B1 neodymium monoselenide (NdSe) by r2SCAN+rVV10 => energy above the convex hull 0.0 meV/atom, density of states at the Fermi level 0.48 per eV per atom, unenhanced Sommerfeld coefficient γ 2.28 mJ/(mol K²), theoretical density 7.06 g cm⁻³
P4 Sn3 [R-3m] by r2SCAN+rVV10 => energy above the convex hull 94 meV/atom, cohesive energy 3.48 eV/atom, density of states at the Fermi level 0.21 per eV per atom, unenhanced Sommerfeld coefficient γ 3.50 mJ/(mol K²), theoretical density 4.76 g cm⁻³, ΔEf with SOC 0.035 eV/atom
Fe1 O8 Tc2 Tl1 [P-1] by r2SCAN+U => energy above the convex hull 88 meV/atom, density of states at the Fermi level 0.28 per eV per atom, unenhanced Sommerfeld coefficient γ 8.0 mJ/(mol K²), theoretical density 4.71 g cm⁻³, ΔEf with SOC -1.524 eV/atom
Mg2 Sr1 Zn3 [Cmcm] by DFT-r2SCAN => energy above the convex hull 32 meV/atom, cohesive energy 1.76 eV/atom, density of states at the Fermi level 0.41 per eV per atom, unenhanced Sommerfeld coefficient γ 5.76 mJ/(mol K²), theoretical density 4.10 g cm⁻³
Cu1 Ru1 Zr4 [Cmmm] by DFT-r2SCAN => energy above the convex hull 23 meV/atom, cohesive energy 5.77 eV/atom, density of states at the Fermi level 0.57 per eV per atom, unenhanced Sommerfeld coefficient γ 8.10 mJ/(mol K²), theoretical density 7.64 g cm⁻³
Cm4SiS3 [I4/mmm] by DFT-r2SCAN => energy above the convex hull 0.0 meV/atom, cohesive energy 5.41 eV/atom, density of states at the Fermi level 0.38 per eV per atom, unenhanced Sommerfeld coefficient γ 1.06 ×10⁻⁴ k_B/K per atom, theoretical density 9.85 g cm⁻³, total magnetic moment 0.00 μB per formula unit
B1 Ba1 Ga2 Ir2 [P4/mmm] by DFT-r2SCAN => energy above the convex hull 82 meV/atom, cohesive energy 5.22 eV/atom, density of states at the Fermi level 0.41 per eV per atom, unenhanced Sommerfeld coefficient γ 5.82 mJ/(mol K²), theoretical density 10.16 g cm⁻³, ΔEf with SOC -0.513 eV/atom
Bi1 In4 Mg3 [C2/m] by DFT-r2SCAN => energy above the convex hull 93 meV/atom, cohesive energy 2.20 eV/atom, density of states at the Fermi level 0.43 per eV per atom, unenhanced Sommerfeld coefficient γ 8.16 mJ/(mol K²), theoretical density 6.25 g cm⁻³, ΔEf with SOC -0.063 eV/atom
Ca1 Pd8 Sr3 [R3m] by DFT-r2SCAN => energy above the convex hull 5 meV/atom, cohesive energy 4.03 eV/atom, density of states at the Fermi level 0.38 per eV per atom, unenhanced Sommerfeld coefficient γ 10.8 mJ/(mol K²), theoretical density 8.04 g cm⁻³
Mo2 Ti1 V5 [I4/mmm] by DFT-r2SCAN => energy above the convex hull 45 meV/atom, cohesive energy 4.95 eV/atom, density of states at the Fermi level 1.13 per eV per atom, unenhanced Sommerfeld coefficient γ 21.36 mJ/(mol K²), theoretical density 7.19 g cm⁻³
K1 S2 U1 [R-3m] by r2SCAN+rVV10 => energy above the convex hull 0.0 meV/atom, cohesive energy 5.05 eV/atom, density of states at the Fermi level 0.11 per eV per atom, unenhanced Sommerfeld coefficient γ 1.04 mJ/(mol K²), theoretical density 5.34 g cm⁻³, ΔEf with SOC -1.759 eV/atom
La1 Pt2 Sc3 [Pmc21] by DFT-r2SCAN => energy above the convex hull 24 meV/atom, cohesive energy 5.56 eV/atom, density of states at the Fermi level 0.59 per eV per atom, unenhanced Sommerfeld coefficient γ 8.28 mJ/(mol K²), theoretical density 8.20 g cm⁻³, ΔEf with SOC -0.990 eV/atom